Computed values

chlorothionite K2Cu(SO4)Cl2 was studied in r²SCAN, where its net moment equals 0.00 μB/formula unit.
MgFe2Ir4Al (I4_1/amd) was studied in r²SCAN, where its net moment equals 9.02 μB/formula unit.